Computed values

## tetragonal Ba1 Mg1 Rh1 (space group P4/nmm, #129)
r2SCAN results
energy above hull: 54 meV/atom
cohesive energy: 3.36 eV/atom
states at Fermi level: 0.54 per eV per atom
unenhanced Sommerfeld coefficient: 3.81 mJ/(mol K²)
density: 5.58 g/cm³

## tetragonal Co4 Sc3 V1 (space group P4/mmm, #123)
PBEsol+DMFT results
electronic heat capacity coefficient γ: 22.112 mJ/(mol K²)

## tetragonal B2 Hf2 Mg1 Ru5 (space group P4/mbm, #127)
r2SCAN results
energy above hull: 29 meV/atom
cohesive energy: 6.37 eV/atom
states at Fermi level: 0.79 per eV per atom
unenhanced Sommerfeld coefficient: 18.5 mJ/(mol K²)
density: 11.21 g/cm³
formation energy with spin-orbit coupling: -0.546 eV/atom

## monoclinic Al1 La1 O3 (space group P2$_{1}$/m, #11)
r2SCAN results
lowest optical phonon at the zone centre (negative if imaginary): 97.48 cm⁻¹
mean linear thermal expansion coefficient at 300 K: 6.434 10⁻⁶/K
mean Grüneisen parameter at 300 K: 1.060
heat capacity at constant pressure at 300 K: 94.10 J/(mol K)
entropy at 298.15 K: 94.10 J/(mol K)
expt.: La2Al2O6 (R-3c): heat capacity = 185.29 J/(mol K) (298 K); Al1 La1 O3 (rhombohedral perovskite, R-3c): linear thermal expansion coefficient = 10 10⁻⁶/K (approximate value)

## W3VC4 (space group Amm2)
PBEsol+DMFT results
electronic heat capacity coefficient γ: 9.472 mJ/(mol K²)

## Eu2VO4(SO4) (space group I-4m2)
r2SCAN results
energy above hull: 0.0 meV/atom
cohesive energy: 5.62 eV/atom
states at Fermi level: 0.89 per eV per atom
unenhanced Sommerfeld coefficient: 25.3 mJ/(mol K²)
density: 5.09 g/cm³

## cubic As1 Ru1 Ta1 (space group F$\bar{4}$3m, #216)
r2SCAN results
vibrational entropy (50 K): 6.0 J/(mol K)
vibrational entropy (100 K): 26.1 J/(mol K)
vibrational entropy (200 K): 64.2 J/(mol K)
vibrational entropy (298 K): 91.2 J/(mol K)
vibrational entropy (600 K): 141.6 J/(mol K)
vibrational entropy (1000 K): 179.4 J/(mol K)

## hexagonal Fe1 P1 Sc1 (space group P$\bar{6}$2m, #189)
r2SCAN results
energy above hull: 106 meV/atom
cohesive energy: 5.05 eV/atom
states at Fermi level: 0.37 per eV per atom
unenhanced Sommerfeld coefficient: 2.61 mJ/(mol K²)
density: 5.16 g/cm³

## monoclinic Nb1 S2 Se2 Sn1 (space group C2/m, #12)
PBEsol+DMFT results
remark: doubtful: differences from other cells or methods may come from unequal k-meshes, smearings or other settings
electronic heat capacity coefficient γ: 7.374 mJ/(mol K²)

## tetragonal B1 Ni1 Rh2 Sc1 (space group P4/mmm, #123)
r2SCAN results
energy above hull: 0.0 meV/atom
cohesive energy: 5.90 eV/atom
states at Fermi level: 0.04 per eV per atom
unenhanced Sommerfeld coefficient: 0.50 mJ/(mol K²)
density: 8.21 g/cm³

## orthorhombic Ag1 Al2 Ca6 (space group Immm, #71)
r2SCAN results
energy above hull: 84 meV/atom
cohesive energy: 2.64 eV/atom
states at Fermi level: 0.86 per eV per atom
unenhanced Sommerfeld coefficient: 18.27 mJ/(mol K²)
density: 2.30 g/cm³

## orthorhombic Pt2 Rh3 W3 (space group Pmmm, #47)
r2SCAN results
energy above hull: 74 meV/atom
cohesive energy: 6.65 eV/atom
states at Fermi level: 0.58 per eV per atom
unenhanced Sommerfeld coefficient: 10.96 mJ/(mol K²)
density: 17.65 g/cm³
formation energy with spin-orbit coupling: -0.197 eV/atom